Computed values

According to r²SCAN, Zr6PtGa [Pm-3] has a magnetic moment per atom of 0.1 μB per atom.